DFT results

Cu2HfSn (P63/mmc)
functional: DFT-r2SCAN
formation energy: -0.22 eV/atom